Calculated properties

Holes in C₁₆H₂₄AgKN₄O₁₂ (I4/m, tetragonal) was studied in r2SCAN+SOC (remark: The holes are so heavy that they may hop rather than move in bands, which the calculation assumes), where its S at carrier concentration 1e+18 cm⁻³ and T = 600 K equals 732 uV/K, its S at carrier concentration 1e+19 cm⁻³ and T = 600 K equals 534 uV/K, its S at carrier concentration 1e+20 cm⁻³ and T = 600 K equals 335 uV/K and its S at carrier concentration 1e+21 cm⁻³ and T = 600 K equals 136 uV/K.
Electrons in Mg2P2Se6 (R-3) was studied in r2SCAN+SOC, where its S at carrier concentration 1e+18 cm⁻³ and T = 600 K equals -668 uV/K, its S at carrier concentration 1e+19 cm⁻³ and T = 600 K equals -470 uV/K, its S at carrier concentration 1e+20 cm⁻³ and T = 600 K equals -274 uV/K and its S at carrier concentration 1e+21 cm⁻³ and T = 600 K equals -108 uV/K.
Holes in Ba₂PN₃ (P-1, triclinic) was studied in HSE06+SOC, where its S at carrier concentration 1e+18 cm⁻³ and T = 600 K equals 736 uV/K, its S at carrier concentration 1e+19 cm⁻³ and T = 600 K equals 538 uV/K, its S at carrier concentration 1e+20 cm⁻³ and T = 600 K equals 342 uV/K and its S at carrier concentration 1e+21 cm⁻³ and T = 600 K equals 157 uV/K.
Negative charge carriers (e⁻) in InBr₃ (C2/m, monoclinic) was studied in HSE06+SOC, where its S at carrier concentration 1e+18 cm⁻³ and T = 600 K equals -529 uV/K, its S at carrier concentration 1e+19 cm⁻³ and T = 600 K equals -338 uV/K, its S at carrier concentration 1e+20 cm⁻³ and T = 600 K equals -192 uV/K and its S at carrier concentration 1e+21 cm⁻³ and T = 600 K equals -86 uV/K.
Holes in RbPrS₂ (R-3m, rhombohedral) was studied in r2SCAN+SOC, where its S at carrier concentration 1e+18 cm⁻³ and T = 600 K equals 674 uV/K, its S at carrier concentration 1e+19 cm⁻³ and T = 600 K equals 477 uV/K, its S at carrier concentration 1e+20 cm⁻³ and T = 600 K equals 290 uV/K and its S at carrier concentration 1e+21 cm⁻³ and T = 600 K equals 152 uV/K.
Within HSE06+SOC, negative charge carriers (e⁻) in ZrSe₃ (Cmcm, orthorhombic) is found to have a S at carrier concentration 1e+18 cm⁻³ and T = 600 K of -623 uV/K, a S at carrier concentration 1e+19 cm⁻³ and T = 600 K of -426 uV/K, a S at carrier concentration 1e+20 cm⁻³ and T = 600 K of -232 uV/K and a S at carrier concentration 1e+21 cm⁻³ and T = 600 K of -84 uV/K.
Within r2SCAN+SOC, holes in YAlGeO5 (Pbam) (remark: The holes are so heavy that they may hop rather than move in bands, which the calculation assumes) is found to have a S at carrier concentration 1e+18 cm⁻³ and T = 600 K of 825 uV/K, a S at carrier concentration 1e+19 cm⁻³ and T = 600 K of 627 uV/K, a S at carrier concentration 1e+20 cm⁻³ and T = 600 K of 428 uV/K and a S at carrier concentration 1e+21 cm⁻³ and T = 600 K of 228 uV/K.
Within r2SCAN+SOC, negative charge carriers (e⁻) in Ba₂TbSbO₆ (Fm-3m, cubic) is found to have a S at carrier concentration 1e+18 cm⁻³ and T = 600 K of -486 uV/K, a S at carrier concentration 1e+19 cm⁻³ and T = 600 K of -293 uV/K, a S at carrier concentration 1e+20 cm⁻³ and T = 600 K of -148 uV/K and a S at carrier concentration 1e+21 cm⁻³ and T = 600 K of -73 uV/K.
Within HSE06+SOC, electrons in K2PbCr2O8 (R-3m) is found to have a S at carrier concentration 1e+18 cm⁻³ and T = 600 K of -670 uV/K, a S at carrier concentration 1e+19 cm⁻³ and T = 600 K of -471 uV/K, a S at carrier concentration 1e+20 cm⁻³ and T = 600 K of -273 uV/K and a S at carrier concentration 1e+21 cm⁻³ and T = 600 K of -90 uV/K.
Negative charge carriers (e⁻) in MgPTe₃ (C2/m, monoclinic) was studied in r2SCAN+SOC (remark: The undoped crystal's own electrons and holes change the coefficient by 10 μV/K or more up to 10¹⁸ per cm³ at 900 K, and the second set's often at heavier doping and lower temperature too. Those values hang on the gap, and on giving electrons and holes the same relaxation time. r2SCAN usually makes a gap too narrow. HSE06 gives these bands a gap of 1.44 eV), where its S at carrier concentration 1e+18 cm⁻³ and T = 600 K equals -592 uV/K, its S at carrier concentration 1e+19 cm⁻³ and T = 600 K equals -395 uV/K, its S at carrier concentration 1e+20 cm⁻³ and T = 600 K equals -214 uV/K and its S at carrier concentration 1e+21 cm⁻³ and T = 600 K equals -80 uV/K.
Within HSE06+SOC, negative charge carriers (e⁻) in Sr₂ZnZrS₅ (Cmc2₁, orthorhombic) is found to have a S at carrier concentration 1e+18 cm⁻³ and T = 600 K of -578 uV/K, a S at carrier concentration 1e+19 cm⁻³ and T = 600 K of -381 uV/K, a S at carrier concentration 1e+20 cm⁻³ and T = 600 K of -187 uV/K and a S at carrier concentration 1e+21 cm⁻³ and T = 600 K of -38 uV/K.
Within HSE06+SOC, holes in Y2ScIn3Se6 (C2/m) is found to have a S at carrier concentration 1e+18 cm⁻³ and T = 600 K of 403 uV/K, a S at carrier concentration 1e+19 cm⁻³ and T = 600 K of 214 uV/K and a S at carrier concentration 1e+20 cm⁻³ and T = 600 K of 73 uV/K.
Holes in LaBiO₃ (Pnma, orthorhombic) was studied in HSE06+SOC, where its S at carrier concentration 1e+18 cm⁻³ and T = 600 K equals 614 uV/K, its S at carrier concentration 1e+19 cm⁻³ and T = 600 K equals 417 uV/K, its S at carrier concentration 1e+20 cm⁻³ and T = 600 K equals 225 uV/K and its S at carrier concentration 1e+21 cm⁻³ and T = 600 K equals 77 uV/K.
Holes in CaPdBN (P4/nmm, tetragonal) was studied in HSE06+SOC, where its S at carrier concentration 1e+18 cm⁻³ and T = 600 K equals -26 uV/K, its S at carrier concentration 1e+19 cm⁻³ and T = 600 K equals -14 uV/K, its S at carrier concentration 1e+20 cm⁻³ and T = 600 K equals 87 uV/K and its S at carrier concentration 1e+21 cm⁻³ and T = 600 K equals 78 uV/K.
Negative charge carriers (e⁻) in Nb₂MoO₈ (P1, triclinic) was studied in HSE06+SOC, where its S at carrier concentration 1e+18 cm⁻³ and T = 600 K equals -630 uV/K, its S at carrier concentration 1e+19 cm⁻³ and T = 600 K equals -433 uV/K, its S at carrier concentration 1e+20 cm⁻³ and T = 600 K equals -244 uV/K and its S at carrier concentration 1e+21 cm⁻³ and T = 600 K equals -117 uV/K.
Within r2SCAN+SOC, holes in SrAg₂GeSe₂S₂ (C2, monoclinic) (remark: The undoped crystal's own electrons and holes change the coefficient by 10 μV/K or more up to 10¹⁸ per cm³ at 900 K, and the second set's often at heavier doping and lower temperature too. Those values hang on the gap, and on giving electrons and holes the same relaxation time. r2SCAN usually makes a gap too narrow. HSE06 gives these bands a gap of 1.09 eV) is found to have a S at carrier concentration 1e+18 cm⁻³ and T = 600 K of 472 uV/K, a S at carrier concentration 1e+19 cm⁻³ and T = 600 K of 284 uV/K and a S at carrier concentration 1e+20 cm⁻³ and T = 600 K of 116 uV/K.
Within HSE06+SOC, negative charge carriers (e⁻) in elpasolite Cs₂AgSbCl₆ is found to have a S at carrier concentration 1e+18 cm⁻³ and T = 600 K of -577 uV/K, a S at carrier concentration 1e+19 cm⁻³ and T = 600 K of -379 uV/K, a S at carrier concentration 1e+20 cm⁻³ and T = 600 K of -191 uV/K and a S at carrier concentration 1e+21 cm⁻³ and T = 600 K of -54 uV/K.
Within r2SCAN+SOC, holes in Ba₂Cu₂ThS₅ (C2/m, monoclinic) (remark: The undoped crystal's own electrons and holes change the coefficient by 10 μV/K or more up to 10¹⁸ per cm³ at 900 K, and the second set's often at heavier doping and lower temperature too. Those values hang on the gap, and on giving electrons and holes the same relaxation time. r2SCAN usually makes a gap too narrow) is found to have a S at carrier concentration 1e+18 cm⁻³ and T = 600 K of 692 uV/K, a S at carrier concentration 1e+19 cm⁻³ and T = 600 K of 494 uV/K, a S at carrier concentration 1e+20 cm⁻³ and T = 600 K of 302 uV/K and a S at carrier concentration 1e+21 cm⁻³ and T = 600 K of 133 uV/K.
Holes in CaBiGaB2O7 (Cmm2) was studied in HSE06+SOC, where its S at carrier concentration 1e+18 cm⁻³ and T = 600 K equals 750 uV/K, its S at carrier concentration 1e+19 cm⁻³ and T = 600 K equals 551 uV/K, its S at carrier concentration 1e+20 cm⁻³ and T = 600 K equals 354 uV/K and its S at carrier concentration 1e+21 cm⁻³ and T = 600 K equals 168 uV/K.
Negative charge carriers (e⁻) in chalcopyrite AgAlTe₂ was studied in HSE06+SOC, where its S at carrier concentration 1e+18 cm⁻³ and T = 600 K equals -339 uV/K, its S at carrier concentration 1e+19 cm⁻³ and T = 600 K equals -159 uV/K and its S at carrier concentration 1e+20 cm⁻³ and T = 600 K equals -71 uV/K.
Within HSE06+SOC, holes in HfSi2O6 (C2/c) is found to have a S at carrier concentration 1e+18 cm⁻³ and T = 600 K of 788 uV/K, a S at carrier concentration 1e+19 cm⁻³ and T = 600 K of 589 uV/K, a S at carrier concentration 1e+20 cm⁻³ and T = 600 K of 392 uV/K and a S at carrier concentration 1e+21 cm⁻³ and T = 600 K of 199 uV/K.
Holes in In₂TeS₄ (I4/m, tetragonal) was studied in HSE06+SOC, where its S at carrier concentration 1e+18 cm⁻³ and T = 600 K equals 797 uV/K, its S at carrier concentration 1e+19 cm⁻³ and T = 600 K equals 599 uV/K, its S at carrier concentration 1e+20 cm⁻³ and T = 600 K equals 400 uV/K and its S at carrier concentration 1e+21 cm⁻³ and T = 600 K equals 201 uV/K.
Within HSE06+SOC, holes in Na₂S₄O₆·2H₂O (C2, monoclinic) is found to have a S at carrier concentration 1e+18 cm⁻³ and T = 600 K of 742 uV/K, a S at carrier concentration 1e+19 cm⁻³ and T = 600 K of 543 uV/K, a S at carrier concentration 1e+20 cm⁻³ and T = 600 K of 344 uV/K and a S at carrier concentration 1e+21 cm⁻³ and T = 600 K of 142 uV/K.
Negative charge carriers (e⁻) in HfZr₂N₄ (Cmcm, orthorhombic) was studied in r2SCAN+SOC (remark: The undoped crystal's own electrons and holes change the coefficient by 10 μV/K or more up to 10¹⁸ per cm³ at 300 K, up to 10¹⁹ at 600 K and up to 10²⁰ at 900 K, and the second set's often at heavier doping and lower temperature too. Those values hang on the gap, and on giving electrons and holes the same relaxation time. r2SCAN usually makes a gap too narrow. HSE06 gives these bands a gap of 0.71 eV), where its S at carrier concentration 1e+18 cm⁻³ and T = 600 K equals -110 uV/K, its S at carrier concentration 1e+19 cm⁻³ and T = 600 K equals -242 uV/K, its S at carrier concentration 1e+20 cm⁻³ and T = 600 K equals -160 uV/K and its S at carrier concentration 1e+21 cm⁻³ and T = 600 K equals -49 uV/K.